Computed values

| Compound | Symmetry | Case | Method | Remark | Formation energy per atom [eV/atom] |
|---|---|---|---|---|---|
| MgZrIrNi | F-43m | - | optB86b-vdW | - | -0.58 |
| AlN₂Ti₇ | No. 225 | - | MS1 | - | -0.87 |
| SrSn | Pnma | - | DFT (r2SCAN) | - | -0.78 |
| AlZn₄ | No. 166 | - | DFT (r2SCAN) | - | 0.03 |
| In3GaP2As2 | Amm2 | - | AM05 | doubtful: it includes the strain energy of another functional's geometry | -0.23 |
| AuC₄CuRb₂ | No. 123 | m/n superlattice, m = 2, n = 2 | PBEsol+D3 | - | 0.46 |
| BaLuF5 | P4/mmm | - | DFT (LDA) | doubtful: it includes the strain energy of another functional's geometry | -4.25 |
| Au₂TaWZr₄ | No. 123 | m/n superlattice, m = 1, n = 1 | DFT-PBEsol | - | -0.27 |
| Ag5In2 | Cccm | - | WC | doubtful: it includes the strain energy of another functional's geometry | -0.03 |
| FeGaPt₂ | No. 139 | - | WC | - | -0.39 |
| Ag₃PSe₄ | No. 31 | - | DFT (r2SCAN) | - | -0.16 |
| AlB₂GaN₄ | No. 6 | - | SevenNet-0 (machine-learned potential) | - | -0.87 |
| CsK3Se2 | P-4m2 | - | DFT-PBEsol | - | -1.07 |
| Au₂CuZn | No. 123 | - | MACE-MPA-0 (machine-learned potential) | - | -0.14 |
| C₁₉H₁₅ClN₂O | No. 2 | - | r2SCAN+rVV10 | - | -0.01 |
| Al₄Nb₃ | No. 71 | - | DFT (r2SCAN) | - | -0.29 |
| Co₅Cu | No. 187 | - | DFT (r2SCAN) | doubtful: it includes the strain energy of another functional's geometry | 0.06 |
| MnN₄SrY₂ | No. 63 | - | DFT (r2SCAN) | - | -1.33 |
| AlMnZr | No. 38 | - | DFT (r2SCAN) | - | -0.42 |
| BaGe₂IrPb | No. 107 | - | vdW-DF2 | - | -0.39 |
| Ba₆NP₂ | No. 14 | - | r2SCAN+rVV10 | - | -0.90 |
| PbHgTe2 | P4/mmm | - | PET-OMat-S (machine-learned potential) | - | -0.04 |
| Ba₂NpO₆Rb₃ | No. 12 | - | DFT (r2SCAN) | - | -2.56 |
| Cd₂S₂TeZn | No. 156 | - | DFT-PBEsol | - | -0.48 |